* tetragonal strontium magnesium tungstate (I4/m), gap: HSE06, wavelength: 589, thickness: 500: r²SCAN with independent particles and HSE06's gap polarization-dependent absorption edge shift 0.01 eV, linear absorption coefficient at a wavelength of 589 nm 0.00 per μm, maximum theoretical power conversion efficiency (PCE) of a solar absorber layer 500 nm thick 0.0 %, IPA optical dielectric constant 4.17, Abbe's number 26.5
* hexagonal F8K3Nb (P63mc): DFT-r2SCAN energy above the ground-state hull 0.0 meV/atom, E_coh 4.65 eV per atom, theoretical density 3.29 g cm⁻³
* orthorhombic yttrium scandate (Imma), at a pressure of 15 GPa: DFT (LDA) calculated E_gap 3.71 eV [lab value: YScO3 (phase not stated): band gap 5.8 eV (film, co-sputtered on Ge)]
* rhombohedral CdCl6K2Sn (R3): DFT-r2SCAN elastic stiffness constant C13 23.33 GPa, elastic stiffness constant C33 27.36 GPa, elastic stiffness constant C44 9.95 GPa, Poisson's ratio (Voigt–Reuss–Hill average) 0.371, longitudinal sound speed in the polycrystalline material 3.641 km/s, transverse wave speed cT in a polycrystalline solid 1.651 km/s